First-principles data

Within r2SCAN, monoclinic Al3NaRb2F12 (P21/m, no. 11) (at 300 kelvin) is found to have a cubic forces at classical thermal displacements percent of harmonic of 17, a four phonon percent of heat carrying phonons scattering of 17 and a tunnelling percent of conductivity of 42.
monoclinic potassium lutetium pyrophosphate (P21/c, no. 14) (at 300 kelvin) was studied in r2SCAN, where its cubic forces at classical thermal displacements percent of harmonic equals 13.
Within r2SCAN+U, NiCoP4O12 (C2/c) (at 300 K) is found to have a cubic forces at classical thermal displacements percent of harmonic of 13 and a four phonon percent of heat carrying phonons scattering of 24.
Within r2SCAN+rVV10, orthorhombic cerium iodosulfide (Pbca, no. 61) (at 300 kelvin) is found to have a cubic forces at classical thermal displacements percent of harmonic of 18, a four phonon percent of heat carrying phonons scattering of 6 and a tunnelling percent of conductivity of 13.
triclinic CrSr2N3 (P-1, no. 2) (at 600 kelvin) was studied in r2SCAN, where its cubic forces at classical thermal displacements percent of harmonic equals 20, its four phonon percent of heat carrying phonons scattering equals 14 and its tunnelling percent of conductivity equals 15.
rhombohedral caesium manganese chloride (R-3m, no. 166) (at 300 kelvin) was studied in r2SCAN+U+rVV10, where its cubic forces at classical thermal displacements percent of harmonic equals 27, its four phonon percent of heat carrying phonons scattering equals 14 and its tunnelling percent of conductivity equals 28.
Within r2SCAN+rVV10, monoclinic arsenic(III) selenide (at 300 kelvin) is found to have a cubic forces at classical thermal displacements percent of harmonic of 17, a four phonon percent of heat carrying phonons scattering of 8 and a tunnelling percent of conductivity of 4.
Within r2SCAN, tetragonal IrBa2O4 (I41/acd, no. 142) (at 300 kelvin) is found to have a cubic forces at classical thermal displacements percent of harmonic of 19 and a four phonon percent of heat carrying phonons scattering of 21.